Simulation summary

C in Fd-3m, interstitial Co / r2SCAN with HSE06 band edges / no-phonon line energy for hole trapping by the defect in charge state -1 2.68 eV / luminescence band width at 300 K for capture of a hole by the defect with charge -1 0.13 eV
AlN, Zn–vacancy defect pair (Zn_Al–V_Al) / r2SCAN meta-GGA (remark: Zn_Al–v_Al(-4) may not be converged; Zn_Al–v_Al can rearrange into a lower defect) / charge-state transition level (4-/3-) referenced to the VBM 3.01 eV